Simulation summary

We ran DFT-r2SCAN on CaIrAs (space group I4₁md, No. 109) and found that its E_above_hull is 27 meV atom⁻¹, its atomisation energy per atom is 4.89 eV atom⁻¹, its total density of states (TDOS) at EF is 0.44 per eV per atom, its bare Sommerfeld coefficient is 3.12 mJ/(mol K²), its mass density is 8.10 g/cm^3 and its energy of formation including the spin-orbit interaction is -0.849 eV atom⁻¹.

We ran DFT-r2SCAN on amorphous MoWTiB (atomic ratio Mo:W:Ti:B = 34:16:10:40) (remark: a learned potential made the glass) and found that its total density of states (TDOS) at EF is 0.45 per eV per atom and its γ_band is 1.3 ×10⁻⁴ k_B/K per atom.

When NbWB₂ (space group Amm2, No. 38) is calculated with PBEsol+DMFT (remark: doubtful: differences from other cells or methods may come from unequal k-meshes, smearings or other settings), the γel is 3.928 mJ/(mol K²).

We ran DFT-r2SCAN on amorphous Mo58N24Si12B6 (remark: a learned potential made the glass) and found that its total density of states (TDOS) at EF is 0.49 per eV per atom and its γ_band is 1.4 ×10⁻⁴ k_B/K per atom.

When Sr2GeO4 (space group I4/mmm) is calculated with DFT-r2SCAN, the 50 K vibrational entropy is 7.0 J/(mol K), the 100 K vibrational entropy is 34.3 J/(mol K), the 200 K vibrational entropy is 96.6 J/(mol K), the 298 K vibrational entropy is 147.7 J/(mol K), the 600 K vibrational entropy is 256.2 J/(mol K) and the 1000 K vibrational entropy is 342.3 J/(mol K).

When LaTi2In3 (space group P4/mmm) (on the lattice of LaSc2In3) is calculated with PBEsol+DMFT, the γel is 31.728 mJ/(mol K²).

We ran DFT-r2SCAN on ScRu2In (space group P4/mmm) and found that its E_above_hull is 30 meV atom⁻¹, its atomisation energy per atom is 5.11 eV atom⁻¹, its total density of states (TDOS) at EF is 0.84 per eV per atom, its bare Sommerfeld coefficient is 7.88 mJ/(mol K²) and its mass density is 9.20 g/cm^3.

When tetragonal perovskite SrRuO₃ (space group I4/mcm, No. 140) (+1% equibiaxial strain in (110), other strain components zero) is calculated with PBEsol+DMFT, the γel is 40.150 mJ/(mol K²). In experiments on unstrained SrRuO3 (Pnma), the Sommerfeld coefficient is 33 mJ/(mol K²).

We ran PBEsol+DMFT on ZrMoN (space group P31m) and found that its γel is 2.778 mJ/(mol K²).

When VFe (space group Pm-3m) is calculated with DFT-r2SCAN, the molar heat capacity at constant volume at 50 K is 6.6 J/(mol K), the molar heat capacity at constant volume at 100 K is 25.2 J/(mol K), the molar heat capacity at constant volume at 200 K is 41.2 J/(mol K), the molar heat capacity at constant volume at 298 K is 45.8 J/(mol K), the molar heat capacity at constant volume at 600 K is 48.8 J/(mol K) and the molar heat capacity at constant volume at 1000 K is 49.4 J/(mol K).

We ran DFT-r2SCAN on Mg8Zn2In (space group C2/m) and found that its E_above_hull is 68 meV atom⁻¹, its atomisation energy per atom is 1.75 eV atom⁻¹, its total density of states (TDOS) at EF is 0.40 per eV per atom, its bare Sommerfeld coefficient is 10.3 mJ/(mol K²) and its mass density is 3.08 g/cm^3.

We ran DFT-r2SCAN on double perovskite Ca₂LuNbO₆ and found that its 50 K vibrational entropy is 12 J/(mol K), its 100 K vibrational entropy is 52 J/(mol K), its 200 K vibrational entropy is 138 J/(mol K), its 298 K vibrational entropy is 211 J/(mol K), its 600 K vibrational entropy is 365 J/(mol K) and its 1000 K vibrational entropy is 488 J/(mol K).

We ran DFT-r2SCAN on UTeF (space group P-6m2, No. 187) and found that its E_above_hull is 0.0 meV atom⁻¹, its atomisation energy per atom is 5.32 eV atom⁻¹, its total density of states (TDOS) at EF is 0.05 per eV per atom, its bare Sommerfeld coefficient is 0.36 mJ/(mol K²), its mass density is 9.09 g/cm^3 and its energy of formation including the spin-orbit interaction is -2.395 eV atom⁻¹.

When ZrGeSi (space group Cmcm, No. 63) is calculated with DFT-r2SCAN, the E_above_hull is 8 meV atom⁻¹, the atomisation energy per atom is 5.39 eV atom⁻¹, the total density of states (TDOS) at EF is 0.20 per eV per atom, the bare Sommerfeld coefficient is 1.44 mJ/(mol K²) and the mass density is 6.07 g/cm^3.

We ran r²SCAN+U on Y₂MgVO₆ (space group P2₁/c, No. 14) and found that its 50 K vibrational entropy is 7 J/(mol K), its 100 K vibrational entropy is 35 J/(mol K), its 200 K vibrational entropy is 109 J/(mol K), its 298 K vibrational entropy is 177 J/(mol K), its 600 K vibrational entropy is 327 J/(mol K) and its 1000 K vibrational entropy is 449 J/(mol K).

We ran DFT-r2SCAN on ScPdAs (space group P2₁/m, No. 11) and found that its E_above_hull is 0.0 meV atom⁻¹, its atomisation energy per atom is 4.87 eV atom⁻¹, its total density of states (TDOS) at EF is 0.12 per eV per atom, its bare Sommerfeld coefficient is 0.87 mJ/(mol K²) and its mass density is 7.33 g/cm^3.

When beta-Nb₂C is calculated with DFT-r2SCAN, the molar heat capacity at constant volume at 50 K is 8.4 J/(mol K), the molar heat capacity at constant volume at 100 K is 28.2 J/(mol K), the molar heat capacity at constant volume at 200 K is 48.6 J/(mol K), the molar heat capacity at constant volume at 298 K is 59.1 J/(mol K), the molar heat capacity at constant volume at 600 K is 69.9 J/(mol K) and the molar heat capacity at constant volume at 1000 K is 72.9 J/(mol K). As measured, NbC0.500 (alloy, β-Nb2C, P63/mmc) has a heat capacity of 7.59 cal/(mol K) (298.15 K).

We ran DFT-r2SCAN on Ba₂AgAs (space group R-3m, No. 166) and found that its lowest optical phonon frequency at Γ (imaginary shown as negative) is 54.75 cm-1, its directionally averaged linear coefficient of thermal expansion (CTE) at room temperature is 15.54 ×10⁻⁶ K⁻¹, its mean Gruneisen parameter ⟨γ⟩ (300 K) is 0.988, its Cp at room temperature is 99.72 J/(mol K) and its entropy at 298.15 K is 207.88 J/(mol K).

We ran DFT-r2SCAN on SrAg (space group Cmcm, No. 63) and found that its E_above_hull is 0.0 meV atom⁻¹, its atomisation energy per atom is 2.62 eV atom⁻¹, its total density of states (TDOS) at EF is 0.61 per eV per atom, its bare Sommerfeld coefficient is 2.88 mJ/(mol K²) and its mass density is 5.13 g/cm^3. Measurements on SrAg (orthorhombic, Pnma) find a density of 5.13 g/cm³ (X-ray diffraction).

We ran DFT-r2SCAN on Mg₂MnNi₃ (space group P6₃/mmc, No. 194) and found that its E_above_hull is 0.0 meV atom⁻¹, its atomisation energy per atom is 3.63 eV atom⁻¹, its total density of states (TDOS) at EF is 0.44 per eV per atom, its bare Sommerfeld coefficient is 6.18 mJ/(mol K²) and its mass density is 5.73 g/cm^3.

We ran DFT-r2SCAN on SrMn₂Al₉ (space group P6/mmm, No. 191) and found that its E_above_hull is 53 meV atom⁻¹, its atomisation energy per atom is 3.58 eV atom⁻¹, its total density of states (TDOS) at EF is 0.27 per eV per atom, its bare Sommerfeld coefficient is 7.7 mJ/(mol K²) and its mass density is 3.33 g/cm^3.

When Co₂NiAl (space group Fm-3m, No. 225) is calculated with PBEsol+DMFT, the γel is 49.40 mJ/(mol K²).

When RuO₂F₂ (space group P4₁2₁2, No. 92) is calculated with DFT-r2SCAN, the E_above_hull is 99 meV atom⁻¹, the atomisation energy per atom is 4.03 eV atom⁻¹, the total density of states (TDOS) at EF is 0.35 per eV per atom, the bare Sommerfeld coefficient is 4.15 mJ/(mol K²) and the mass density is 4.78 g/cm^3.

We ran r²SCAN+rVV10 on amorphous Sn65In28Ga7 oxide (remark: a learned potential made the glass) and found that its phonon contribution to the entropy at room temperature is 2.44 k_B per atom and its zero-point energy is 67.0 meV atom⁻¹.

When amorphous CoTaB (atomic ratio Co:Ta:B = 64:10:26) is calculated with DFT-r2SCAN (remark: a learned potential made the glass), the phonon contribution to the entropy at room temperature is 2.93 k_B per atom and the zero-point energy is 52.6 meV atom⁻¹.

We ran DFT-r2SCAN on La₁₆Co₅Ir₃ (space group Cm, No. 8) and found that its E_above_hull is 86 meV atom⁻¹, its atomisation energy per atom is 4.71 eV atom⁻¹, its total density of states (TDOS) at EF is 0.89 per eV per atom, its bare Sommerfeld coefficient is 50.4 mJ/(mol K²), its mass density is 6.69 g/cm^3 and its energy of formation including the spin-orbit interaction is -0.203 eV atom⁻¹.

When Ba₂RuO₅ (space group P4/mmm, No. 123) is calculated with DFT-r2SCAN, the E_above_hull is 72 meV atom⁻¹, the atomisation energy per atom is 5.17 eV atom⁻¹, the total density of states (TDOS) at EF is 0.12 per eV per atom, the bare Sommerfeld coefficient is 2.32 mJ/(mol K²) and the mass density is 5.69 g/cm^3.

We ran DFT-r2SCAN on NiPt(CN)₆ (space group Fm-3m, No. 225) and found that its 50 K vibrational entropy is 21 J/(mol K), its 100 K vibrational entropy is 67 J/(mol K), its 200 K vibrational entropy is 169 J/(mol K), its 298 K vibrational entropy is 256 J/(mol K), its 600 K vibrational entropy is 444 J/(mol K) and its 1000 K vibrational entropy is 598 J/(mol K).

We ran DFT-r2SCAN on BiRhSe (space group P2₁3, No. 198) and found that its molar heat capacity at constant volume at 50 K is 23.4 J/(mol K), its molar heat capacity at constant volume at 100 K is 50.7 J/(mol K), its molar heat capacity at constant volume at 200 K is 67.2 J/(mol K), its molar heat capacity at constant volume at 298 K is 71.4 J/(mol K), its molar heat capacity at constant volume at 600 K is 73.8 J/(mol K) and its molar heat capacity at constant volume at 1000 K is 74.4 J/(mol K).

When YPbSn (space group Cmcm) is calculated with DFT-r2SCAN, the E_above_hull is 0.0 meV atom⁻¹, the atomisation energy per atom is 3.98 eV atom⁻¹, the total density of states (TDOS) at EF is 0.42 per eV per atom, the bare Sommerfeld coefficient is 3.00 mJ/(mol K²), the mass density is 8.33 g/cm^3 and the energy of formation including the spin-orbit interaction is -0.590 eV atom⁻¹.

We ran PBEsol+DMFT on TiPtAl2 (space group P4/mmm) and found that its γel is 3.488 mJ/(mol K²).

When WCo₂Ni (space group I4/mmm, No. 139) is calculated with DFT-r2SCAN, the E_above_hull is 126 meV atom⁻¹, the atomisation energy per atom is 5.41 eV atom⁻¹, the total density of states (TDOS) at EF is 0.67 per eV per atom, the bare Sommerfeld coefficient is 6.36 mJ/(mol K²), the mass density is 12.81 g/cm^3 and the energy of formation including the spin-orbit interaction is 0.110 eV atom⁻¹.